compound; symmetry; case; functional; result
BiCuO2; Immm; -; HSE; "calculated Eg^dir 1.70 eV; calculated SOC-corrected band gap 1.56 eV; calculated Eg^dir (with SOC) 1.62 eV"
Ag3TeSe4; Cmmm; +1% uniaxial strain along [001]; GGA-PBEsol; V/N 21 Å3/atom
Zr6BSb2; P-62m; -; r²SCAN; "number of electrons in occupied 4d states per Zr atom 3.1; zirconium 4d band centre (filled states only, Fermi level at zero) -1.80 eV; number of electrons in occupied 2p states per B atom 2.6; boron 2p band centre (filled states only, Fermi level at zero) -2.30 eV; number of electrons in occupied 5s states per Sb atom 1.4; antimony 5s band centre (filled states only, Fermi level at zero) -10.35 eV"
Mg5In2; Ibam; -; r²SCAN; "critical temperature for superconductivity with Coulomb parameter μ* = 0.10 0.37 K; critical temperature for superconductivity with Coulomb parameter μ* = 0.16 0.00 K"
Zr2MnGe2; P4/mbm; -; r²SCAN; "absorption cross section per unit volume of a small sphere in water from 400 to 700 nm 13 μm²/μm³; absorption cross section per unit volume of a small sphere in water from 700 to 1350 nm 5.2 μm²/μm³"
GaAs(100) covered by PtP2(100); -; -; r2SCAN+rVV10 with HSE06 band edges; "barrier height for holes going from PtP2 to GaAs -0.0381 eV; barrier height for electrons going from GaAs to PtP2 0.413 eV"
BaBi2Ta2O9; Fmm2; -; HSE; "D_calc 8.74 g/cc; E_compound − E_competing phases 9 meV per atom"
Mg3TiSn2N6; Pmc21; -; HSE; calculated E_gap 2.9 eV